DFT results

At the r²SCAN+rVV10 level, α-BeI2 (Ibam) shows a cell volume V (Z = 4) of 410.3 Å³.
According to DFT (r2SCAN), Ag3Pt2Y3 (P-62m, hexagonal) has a cell volume V (8 atoms) of 174.7 Å³ and a volume per atom of 21.84 Å³.
At the r²SCAN+D3(BJ) level, SSeZn2 (I-42d, tetragonal) shows a cell volume V of 332.1 Å³ and a number of atoms in the cell of 16.
According to DFT (r2SCAN), AlC2Ta3 (P6_3/mmc, hexagonal) has a cell volume V (Z = 2) of 158.9 Å³.
At the DFT (r2SCAN) level, GaMn2Zn (P4/mmm, tetragonal) shows a cell volume V of 56.96 Å³ and a number of formula units Z of 1.
According to DFT (r2SCAN), Al6SmTh (P-6m2, hexagonal) has a cell volume V (8 atoms) of 166.8 Å³.
According to PBEsol+D3, B2NP (P-4m2, tetragonal) has a cell volume V of 34.15 Å³ and a number of formula units Z of 1.
At the r²SCAN+U+rVV10 level, Ni6O8Pt (Fm-3m, cubic) shows a cell volume V of 590.4 Å³ and a number of formula units Z of 4.
At the DFT (PBEsol) level, Na2PdAs2 (Cmcm) shows a cell volume V (Z = 4) of 446.0 Å³ and a volume per atom of 22.30 Å³.
According to r²SCAN+rVV10, Ta2CTeS (P3m1) has a cell volume V (5 atoms) of 88.15 Å³.
According to DFT (LDA), Co3PtSi4 (R3, rhombohedral) has a cell volume V (hexagonal axes) of 269.1 Å³ and a number of atoms in the cell of 24.
At the MACE-MPA-0 (machine-learned potential) level, CoHf3Nb2Sb2Ti (Amm2, orthorhombic) shows a cell volume V (Z = 2) of 346.3 Å³ and a volume per atom of 19.24 Å³.
According to DFT (r2SCAN), CeIrSi3 (I4mm, tetragonal) has a cell volume V of 176.4 Å³, a number of atoms in the cell of 10 and a volume per atom of 17.64 Å³.
According to DFT (r2SCAN), WPdP8 (P-1) has a cell volume V (10 atoms) of 172.8 Å³ and a volume per atom of 17.28 Å³.
According to r²SCAN+rVV10, RuSF2 (P21/m) has a cell volume V of 228.0 Å³, a number of atoms in the cell of 16 and a volume per atom of 14.25 Å³.
At the DFT (r2SCAN) level, AsLu2O8V (I-4m2, tetragonal) shows a cell volume V of 303.9 Å³ and a number of formula units Z of 2.
According to DFT (PBEsol), Ag (Fm-3m) has a cell volume V of 66.59 Å³ and a number of atoms in the cell of 4.
At the rev-vdW-DF2 level, Ge4S2SeTe (Cm, monoclinic) shows a cell volume V of 754.4 Å³ and a number of formula units Z of 4.
According to r²SCAN+U+rVV10, LiCuO2 (C2/m) has a cell volume V of 227.0 Å³, a number of atoms in the cell of 24 and a volume per atom of 9.460 Å³.
According to DFT (r2SCAN), calcite-type CMgO3 has a cell volume V (hexagonal axes) of 278.4 Å³, a number of formula units Z of 6 and a volume per atom of 9.280 Å³.
At the AM05 level, AuF5Mg (P-1, triclinic) shows a cell volume V (7 atoms) of 95.07 Å³.
According to DFT (r2SCAN), CuLi3Np2Se6 (C2/m, monoclinic) has a cell volume V of 533.0 Å³, a number of atoms in the cell of 24 and a volume per atom of 22.21 Å³.
According to SevenNet-l3i5 (machine-learned potential), O2Ti-II (Pbcn, orthorhombic) has a cell volume V of 126.4 Å³ and a number of atoms in the cell of 12.
At the MACE-MPA-0 (machine-learned potential) level, Bi2OSr4 (I4mm, tetragonal) (remark: doubtful) shows a cell volume V (14 atoms) of 448.3 Å³.
According to DFT (PBEsol), Au3O4Sb (P-43n, cubic) has a cell volume V (16 atoms) of 237.6 Å³.
At the DFT (PBEsol) level, O6Pb2TiZr (Pmm2, orthorhombic) shows a cell volume V (10 atoms) of 135.4 Å³.
At the r²SCAN+U level, Cr2F15Li9 (P-3, trigonal) shows a cell volume V (26 atoms) of 244.9 Å³ and a volume per atom of 9.420 Å³.
According to DFT (PBE), Hf2N4NbZr (P2/m, monoclinic) has a cell volume V of 92.64 Å³ and a number of atoms in the cell of 8.
According to DFT (PBEsol), Ag2CdGeSeTe3 (Cm) has a cell volume V of 473.6 Å³ and a number of formula units Z of 2.
According to DFT (LDA), CCl3F3Ge (C2/m) has a cell volume V (32 atoms) of 613.6 Å³.
At the optB88-vdW level, InLaPd2 (R-3m, rhombohedral) shows a cell volume V (hexagonal axes, Z = 3) of 272.4 Å³.
At the DFT (PBE) level, C2NZr3 (Immm, orthorhombic) shows a cell volume V of 153.2 Å³ and a number of formula units Z of 2.